{"formula": "gamma-copper monobromide", "xc": "GFN1-xTB (tight binding)", "unit cell volume [Å³]": 196.0, "number of formula units Z": 4}
{"formula": "Sm₄Ni₁₀As₇", "sg": "P6̄, No. 174", "xc": "r2SCAN+rVV10", "cell volume V [Å³]": 973.3, "number of formula units Z": 3}
{"formula": "HfS₅", "sg": "Cmcm, No. 63", "xc": "MACE-MPA-0+D3(BJ) (machine-learned potential)", "cell volume V [Å³]": 530.6, "number of formula units Z": 4}
{"formula": "Se16O31", "sg": "P1", "xc": "r2SCAN+rVV10", "cell volume [Å³]": 691.8, "number of formula units Z": 1}
{"formula": "HfTi₂Rh₂NiAl₃", "sg": "Amm2, No. 38", "xc": "r2SCAN-L", "unit cell volume (18 atoms) [Å³]": 274.9}
{"formula": "EuNi₂As₂", "sg": "I4/mmm, No. 139", "xc": "PBE", "conventional cell volume (10 atoms) [Å³]": 171.3, "volume per atom [Å³]": 17.13}
{"formula": "LiNbO₃ (lithium metaniobate)", "sg": "C2/m, No. 12", "xc": "LDA", "unit cell volume [Å³]": 227.4, "number of atoms in the cell": 20, "volume per atom [Å³]": 11.37}
{"formula": "ordered Mg₀.₇₅Zn₀.₂₅O", "sg": "Pm3̄m, No. 221", "xc": "HSE06", "cell volume (8 atoms) [Å³]": 75.28}
{"formula": "Ba₂InO₃Br", "sg": "P4/nmm, No. 129", "xc": "MACE-MPA-0+D3(BJ) (machine-learned potential)", "cell volume V (Z = 2) [Å³]": 287.7}
{"formula": "Pb4SSeTe2", "sg": "C2/m", "xc": "PET-OMat-S (machine-learned potential)", "unit cell volume [Å³]": 509.7, "number of formula units Z": 2}
{"formula": "Ag2HgSnSe2S2", "sg": "C2", "xc": "r2SCANh", "volume of the conventional unit cell (Z = 2) [Å³]": 419.5}
{"formula": "LiIr₂CuO₆", "sg": "R3, No. 146", "xc": "mBEEF", "unit-cell volume (hexagonal axes, Z = 3) [Å³]": 300.0}
{"formula": "Li₂SiTeO₆", "sg": "Pnn2, No. 34", "xc": "r²SCAN", "volume of the unit cell [Å³]": 185.8, "number of formula units Z": 2}
{"formula": "fcc elemental iron", "xc": "PBE", "remark": "not the ground state", "volume of the conventional unit cell [Å³]": 42.22, "number of atoms in the cell": 4}
{"formula": "As₂Te₂Se", "sg": "R3̄m, No. 166", "xc": "r2SCAN+rVV10", "unit cell volume (hexagonal axes, 15 atoms) [Å³]": 401.1}
{"formula": "La₂AuAl", "sg": "P2₁/m, No. 11", "xc": "r²SCAN", "cell volume [Å³]": 228.6, "number of atoms in the cell": 8}